Q: What does r²SCAN + spin-orbit coupling give for Mn2Y2Ge2C (C2/m, No. 12)?
A: The anisotropy constant K is 0.065 MJ/m³ and the E_MAE is 0.025 meV per magnetic atom.

Q: What does r²SCAN + spin-orbit coupling give for Zn4Au5Mn (P4/mmm, No. 123)?
A: The anisotropy constant K is -0.74 MJ/m³, the E_MAE is -0.73 meV per magnetic atom and the spin magnetization is 0.32 T.